hafnium ruthenium zinc germanide HfRu4Zn2Ge [P4/mmm] by WC → cell volume 113.3 Å³, number of formula units Z 1, volume per atom 14.16 Å³
BiSb3O4Br4 [I4mm] by PBE+D3(BJ) → cell volume 482.7 Å³, number of formula units Z 2
Pu2H2TeSe [P-3m1] by r2SCAN meta-GGA → cell volume (Z = 1) 115.1 Å³, volume per atom 19.18 Å³
ScSnSe2Br [Pnma] by DFT (PBE) → cell volume (Z = 4) 596.0 Å³
Ta2Pt2GeSi [Pmc21] by MACE-MPA-0 (machine-learned potential) → cell volume 186.1 Å³, number of formula units Z 2, volume per atom 15.51 Å³
SrCa2Pd6PtB2 [R-3m] by r2SCAN meta-GGA → cell volume (hexagonal axes) 606.2 Å³, number of atoms in the cell 36, volume per atom 16.84 Å³
GeSi2N4 [P21/m] by SevenNet-0 (machine-learned potential) → cell volume (Z = 2) 157.6 Å³, volume per atom 11.26 Å³
CuSe2O5 [C2/c] by rVV10 (remark: not the ground state) → cell volume 451.3 Å³, number of formula units Z 4, volume per atom 14.10 Å³
intermetallic Ag5In2Sn2 [P-1] by r2SCAN meta-GGA → cell volume 187.7 Å³, number of atoms in the cell 9, volume per atom 20.85 Å³
Sc4Te3Se [C2/m] by PET-MAD-S 1.6 (machine-learned potential) → cell volume 775.4 Å³, number of formula units Z 4, volume per atom 24.23 Å³
Sb2TaOsO8 [I-4] by SevenNet-0 (machine-learned potential) → cell volume (Z = 2) 317.8 Å³
europium indium fluoride EuInF6 [Fm-3m] by r2SCAN meta-GGA → cell volume 637.1 Å³, number of formula units Z 4
Pd by GFN1-xTB (tight binding) → cell volume 63.27 Å³, number of atoms in the cell 4, volume per atom 15.82 Å³
CuSb [Fm-3m] by PET-OMAD-S (machine-learned potential) → cell volume (Z = 4) 152.8 Å³, volume per atom 19.10 Å³
AgInO(AsO4) [C2/m] by r²SCAN+rVV10 → cell volume 468.8 Å³, number of formula units Z 4
Sr3WCr2MnCu2 [P-3m1] by r2SCAN meta-GGA → cell volume 951.1 Å³, number of atoms in the cell 36, volume per atom 26.42 Å³